Simulation summary

With r2SCAN, we obtain for tetragonal Hf2Ir5GaB2 (P4/mbm) a cell volume V of 272.6 Å³ and a number of formula units Z of 2.